First-principles data

When Sr3Pt2Sb2HI (R3m, rhombohedral) is calculated with r2SCAN+rVV10, the average volume per atom is 27 Å3/atom.